Calculated properties

We ran DFT-r2SCAN on CuAu4Al2 (space group R-3m) and found that its lightness (L*) is 86, its CIELAB a* (+ red, − green) is 9, its b* is 6 and its chroma (C*ab) is 11.
When TaNi6In (space group P4/mmm) is calculated with DFT-r2SCAN, the lightness (L*) is 83, the CIELAB a* (+ red, − green) is 4, the b* is 5 and the chroma (C*ab) is 6.
When intermetallic Sr2PdGa2 (space group C2/m, no. 12) is calculated with DFT-r2SCAN, the lightness (L*) is 82, the CIELAB a* (+ red, − green) is 1, the b* is 8 and the chroma (C*ab) is 8.
When Sr6IrCu (space group C2/m) is calculated with r2SCAN+rVV10, the lightness (L*) is 79, the CIELAB a* (+ red, − green) is 0.00, the b* is 10 and the chroma (C*ab) is 10.
We ran DFT-r2SCAN on Sc2ZrCu4Ge4 (scandium zirconium copper germanide) (space group Immm, no. 71) and found that its lightness (L*) is 77, its CIELAB a* (+ red, − green) is -2, its b* is 1 and its chroma (C*ab) is 2.
When LaMg8Al4 (space group I4/mmm) is calculated with DFT-r2SCAN, the lightness (L*) is 90, the CIELAB a* (+ red, − green) is 0.00, the b* is 1 and the chroma (C*ab) is 1.
When AcPt2Si2 (actinium platinum silicide) (space group P4/nmm, no. 129) is calculated with DFT-r2SCAN, the lightness (L*) is 73, the CIELAB a* (+ red, − green) is 2, the b* is 13 and the chroma (C*ab) is 14.
When intermetallic Ti2Rh3Zn (space group P-3m1, no. 164) is calculated with DFT-r2SCAN, the lightness (L*) is 75, the CIELAB a* (+ red, − green) is 0.00, the b* is -3 and the chroma (C*ab) is 3.
When intermetallic SrMg2In3 (space group P63/mmc, no. 194) is calculated with DFT-r2SCAN, the lightness (L*) is 90, the CIELAB a* (+ red, − green) is 1, the b* is 1 and the chroma (C*ab) is 1.
We ran DFT-r2SCAN on CaIr3Si2 (calcium iridium silicide) (space group P6/mmm, no. 191) and found that its lightness (L*) is 81, its CIELAB a* (+ red, − green) is -1, its b* is 0.00 and its chroma (C*ab) is 1.
When SmNiAs (samarium nickel arsenide) (space group P-6m2, no. 187) is calculated with DFT-r2SCAN, the lightness (L*) is 66, the CIELAB a* (+ red, − green) is 10, the b* is 12 and the chroma (C*ab) is 15.
When intermetallic Ru5RhAl6 (space group Cmmm, no. 65) is calculated with DFT-r2SCAN, the lightness (L*) is 62, the CIELAB a* (+ red, − green) is 12, the b* is -7 and the chroma (C*ab) is 14.
We ran r2SCAN+rVV10 on La4Bi2AsS (space group Imma, no. 74) and found that its lightness (L*) is 64, its CIELAB a* (+ red, − green) is -2, its b* is -4 and its chroma (C*ab) is 5.
When La2PdCu3Zn4 (space group P-4m2) is calculated with DFT-r2SCAN, the lightness (L*) is 85, the CIELAB a* (+ red, − green) is 0.00, the b* is 10 and the chroma (C*ab) is 10.
When RhPdPtSb (rhodium palladium platinum antimonide) (space group P4/nmm, no. 129) is calculated with DFT-r2SCAN, the lightness (L*) is 79, the CIELAB a* (+ red, − green) is 0.00, the b* is 4 and the chroma (C*ab) is 4.
When Sr2Ir3PtGe4 (strontium iridium platinum germanide) (space group P-4m2, no. 115) is calculated with DFT-r2SCAN, the lightness (L*) is 78, the CIELAB a* (+ red, − green) is 3, the b* is 4 and the chroma (C*ab) is 5.